r2SCAN predicts that the CaB<sub>2</sub>C<sub>2</sub> (101) surface [I4/mcm] has a specific surface energy of 1.49 J/m². PBEsol gives the Al<sub>3</sub>GaInP<sub>5</sub> (010) surface [Imm2] (d<sub>slab</sub> = 7.8 Å) a specific surface energy of 0.89 J/m². r2SCAN predicts that the MgBa<sub>3</sub>Te<sub>2</sub>S<sub>3</sub> (12-30) surface [P6<sub>3</sub>/m] has a specific surface energy of 0.35 J/m². r2SCAN predicts that the Zn<sub>2</sub>Pd<sub>3</sub>Er (0001) surface [P-3m1] has a specific surface energy of 1.27 J/m². r2SCAN predicts that the Hg<sub>7</sub>K<sub>2</sub> (10-10) surface [P-3m1] (half a plane of Hg termination above 2 Hg) has a specific surface energy of 0.32 J/m². r2SCAN gives the (110) surface of Al [Fm-3m] a specific surface energy of 1.14 J/m². Measurements on Al (fcc, Fm-3m) find a mean surface energy of 1.169 J/m² (polycrystal, ultrasonic measurement). r2SCAN gives the (10-10) surface of HoPtIn [P-62m] (ending in Ho over Pt) a specific surface energy of 1.44 J/m². r2SCAN gives the (110) surface of CaY2Se4 [Imma] (11.6 Å film) a specific surface energy of 0.44 J/m². HSE12 predicts that the RhTi<sub>2</sub>C (11-20) surface [R-3m] (d<sub>slab</sub> = 4.4 Å) (remark: doubtful: it includes the strain energy of another functional's geometry) has a specific surface energy of 2.74 J/m². r2SCAN+rVV10 predicts that the V<sub>3</sub>TaO<sub>10</sub> (102) surface [P4/n] has a specific surface energy of 0.85 J/m². r2SCAN predicts that the Ba<sub>2</sub>Fe<sub>3</sub>O<sub>8</sub> (101) surface [I-42m] has a specific surface energy of 0.83 J/m². r2SCAN gives the (110) surface of SrCaMgTeO6 [Pc] a specific surface energy of 1.48 J/m². r2SCAN gives the Ni<sub>3</sub>Mn<sub>2</sub>La (010) surface [Cmmm] a specific surface energy of 1.53 J/m². r2SCAN+U gives the (100) surface of Mg3MnO4 [I4/mmm] a specific surface energy of 0.97 J/m². PBEsol gives the VTi<sub>3</sub>Li<sub>2</sub>N<sub>6</sub> (10-1) surface [C2/m] a specific surface energy of 1.03 J/m². r2SCAN predicts that the (211) surface of Fe7Ge [Fm-3m] has a specific surface energy of 2.20 J/m². r2SCAN+SOC gives the CuPt<sub>2</sub>Ti (110) surface [P4/mmm] (d<sub>slab</sub> = 11.4 Å) a specific surface energy of 1.53 J/m². PBEsol gives the (100) surface of Pt2Pd2Ni5 [C2/m] (5.2 Å film) a specific surface energy of 2.34 J/m². r2SCAN predicts that the Zn<sub>4</sub>Ba<sub>4</sub>Ge<sub>19</sub> (01-12) surface [R3c] (remark: perhaps lowered by a distortion) has a specific surface energy of 0.76 J/m². PBEsol gives the AlGa<sub>2</sub>BAs<sub>4</sub> (010) surface [Cm] (d<sub>slab</sub> = 5.7 Å) a specific surface energy of 0.75 J/m². r2SCAN gives the TlIrSrH<sub>6</sub> (111) surface [F-43m] a specific surface energy of 0.28 J/m². PBEsol gives the Y<sub>4</sub>KGe<sub>5</sub> (010) surface [Cmcm] a specific surface energy of 0.09 J/m². r2SCAN gives the Sn<sub>6</sub>Zn<sub>3</sub>Sr<sub>2</sub> (010) surface [Cmcm] a specific surface energy of 0.55 J/m². MACE-MPA-0 (machine-learned potential) predicts that the CuUC<sub>2</sub> (100) surface [P4/nmm] (d<sub>slab</sub> = 3.5 Å) has a specific surface energy of 1.49 J/m². PBEsol gives the (11-20) surface of HgBiAs [P3m1] (6.1 Å film) a specific surface energy of 0.39 J/m². r2SCAN gives the W<sub>5</sub>Ge<sub>3</sub> (101) surface [I4/mcm] a specific surface energy of 1.56 J/m². r2SCAN predicts that the (011) surface of MoNi3 [Pmmn] (no spin) has a specific surface energy of 2.76 J/m². BEEF-vdW gives the Al<sub>2</sub>GaN<sub>2</sub>P (11-20) surface [P3m1] (d<sub>slab</sub> = 10.0 Å) (remark: doubtful: it includes the strain energy of another functional's geometry) a specific surface energy of 0.65 J/m². r2SCAN gives the In<sub>13</sub>P<sub>11</sub>S<sub>3</sub> (10-10) surface [P3] (remark: may be polar) a specific surface energy of 0.76 J/m². r2SCAN+rVV10 gives the Ga<sub>3</sub>AsSe<sub>3</sub> (010) surface [Cm] a specific surface energy of 0.59 J/m². PBEsol gives the Cu<sub>5</sub>KSi<sub>3</sub> (041) surface [Cmcm] a specific surface energy of 1.04 J/m². r2SCAN gives the Ti<sub>6</sub>CN<sub>2</sub> (001) surface [P4<sub>2</sub>/mnm] (d<sub>slab</sub> = 18.2 Å) a specific surface energy of 2.88 J/m².